Simulation summary

crystal, symmetry, functional, energy of mixing from ZnSe and ZnO in the F-43m structure [meV/atom]
Zn4Se3O, P-43m, DFT-PBE, 109.3